Calculations on HgMnSbI6 in P312 with r²SCAN+U+rVV10 yield a volume of the conventional unit cell of 343.5 Å³ and a number of atoms in the cell of 9.

Calculations on Na3Tl5 in I4/mmm with DFT-r2SCAN yield a volume of the conventional unit cell of 443.5 Å³ and a number of formula units Z of 2.

With r²SCANh, we obtain for Li₂In₂GeSe₆ in Cc, #9 a volume of the conventional unit cell (Z = 4) of 1161 Å³ and a volume per atom of 26.39 Å³.

With DFT-PBEsol, we obtain for Mo₂Ru₄CuAl in R3̄m, #166 a volume of the conventional unit cell (hexagonal axes, 24 atoms) of 328.1 Å³.

With PET-MAD-S 1.6 (machine-learned potential), we obtain for AgCuAl in Imm2, #44 (remark: doubtful) a volume of the conventional unit cell of 85.90 Å³ and a number of atoms in the cell of 6.

With DFT-PBEsol, we obtain for CsBrF6 in R-3m a volume of the conventional unit cell (hexagonal axes) of 461.6 Å³ and a number of formula units Z of 3.

With MACE-MPA-0 (machine-learned potential), we obtain for CoAu₂CuIn in P3m1, #156 a volume of the conventional unit cell of 90.68 Å³ and a number of formula units Z of 1.

Calculations on YScSe₃ in Cmcm, #63 with r²SCAN+rVV10 yield a volume of the conventional unit cell (20 atoms) of 467.8 Å³.

With DFT (LDA), we obtain for tungsten carbide in R3m, #160 a volume of the conventional unit cell (hexagonal axes) of 120.9 Å³, a number of atoms in the cell of 12 and a volume per atom of 10.07 Å³.

With DFT-PBEsol, we obtain for BeAg₂SiTe₄ in I4̄, #82 a volume of the conventional unit cell of 435.3 Å³, a number of formula units Z of 2 and a volume per atom of 27.21 Å³.

With MACE-MPA-0 (machine-learned potential), we obtain for Ba₃In₂O₆ in I4/mmm, #139 a volume of the conventional unit cell of 398.3 Å³ and a number of atoms in the cell of 22.

With DFT (LDA), we obtain for MgCdCl4 in C2/m a volume of the conventional unit cell of 266.9 Å³ and a number of formula units Z of 2.

With PET-OMat-S (machine-learned potential), we obtain for wurtzite gallium antimonide a volume of the conventional unit cell (4 atoms) of 120.1 Å³ and a volume per atom of 30.04 Å³.

With DFT-PBEsol, we obtain for MnP-type platinum silicide a volume of the conventional unit cell (Z = 4) of 118.7 Å³.

Calculations on InC in Fm3̄m, #225 with optB88-vdW yield a volume of the conventional unit cell (8 atoms) of 113.0 Å³ and a volume per atom of 14.13 Å³.

Calculations on alpha-BaZn₂P₂ with DFT-r2SCAN yield a volume of the conventional unit cell (Z = 4) of 423.6 Å³.

With DFT-r2SCAN, we obtain for YRu₂RhC in P4/mmm, #123 a volume of the conventional unit cell of 70.90 Å³ and a number of atoms in the cell of 5.

With OFR2, we obtain for TiPdNiSn in F4̄3m, #216 a volume of the conventional unit cell of 242.3 Å³ and a number of atoms in the cell of 16.

Calculations on In₂PAs in P4̄m2, #115 with CHGNet 0.3.0 (machine-learned potential) yield a volume of the conventional unit cell of 112.1 Å³ and a number of formula units Z of 1.

With DFT-PBEsol, we obtain for HfZrW2O8 in C222 a volume of the conventional unit cell of 299.6 Å³, a number of atoms in the cell of 24 and a volume per atom of 12.48 Å³.

Calculations on Sc₂ZnGa in P4/mmm, #123 with DFT-r2SCAN yield a volume of the conventional unit cell (Z = 1) of 74.00 Å³.

Calculations on MnPt5P in P4/mmm with DFT-r2SCAN yield a volume of the conventional unit cell of 106.0 Å³ and a number of atoms in the cell of 7.

Calculations on A-type yttria in P3̄m1, #164 with DFT-r2SCAN yield a volume of the conventional unit cell of 67.65 Å³ and a number of atoms in the cell of 5.

With DFT-PBEsol, we obtain for Ge7STe6 in R-3m a volume of the conventional unit cell (hexagonal axes, 42 atoms) of 1036 Å³.